orthorhombic iron diantimonide (Pnnm, #58) was studied in PBEsol, where its unit cell volume (6 atoms) equals 115.8 Å³ and its volume per atom equals 19.29 Å³.
Hf2Si (I4/mcm) was studied in BEEF-vdW, where its unit cell volume (12 atoms) equals 223.9 Å³.
Within r²SCAN, In4AlGa7P6As6 (P1) is found to have a volume of the unit cell (24 atoms) of 558.5 Å³ and a volume per atom of 23.27 Å³.
Within SevenNet-l3i5 (machine-learned potential), cubic TiGe$_2$TaO$_6$ (Fm-3m, #225) is found to have a cell volume (40 atoms) of 495.8 Å³.
Within r²SCAN, tetragonal Y$_2$MgPt$_3$Ge$_4$ (yttrium magnesium platinum germanide) (P-4m2, #115) is found to have a unit-cell volume (Z = 1) of 187.0 Å³.
rhombohedral Y$_3$InS$_6$ (yttrium indium sulfide) (R3, #146) was studied in SCAN+rVV10, where its unit-cell volume (hexagonal axes, Z = 3) equals 730.4 Å³ and its volume per atom equals 24.35 Å³.
cubic SnSiO$_4$ (F-43m, #216) was studied in LDA, where its volume of the unit cell (24 atoms) equals 524.1 Å³.
tetragonal Ga$_2$PSb (P4/mmm, #123) was studied in PBE, where its cell volume V equals 85.07 Å³ and its number of formula units Z equals 1.
FeIrPt2 (Cmmm) was studied in r²SCAN, where its conventional cell volume equals 115.2 Å³ and its number of formula units Z equals 2.
orthorhombic intermetallic IrCuAl$_2$ (Cmme, #67) was studied in r²SCAN+SOC, where its cell volume V (16 atoms) equals 212.5 Å³.
hexagonal niobium(III) chloride (P-62m, #189) was studied in rev-vdW-DF2, where its conventional cell volume (8 atoms) equals 198.5 Å³ and its volume per atom equals 24.81 Å³.
orthorhombic AlB$_7$N$_4$P$_4$ (Pmm2, #25) was studied in PET-MAD-S 1.6+D3(BJ) (machine-learned potential), where its conventional cell volume (16 atoms) equals 198.6 Å³.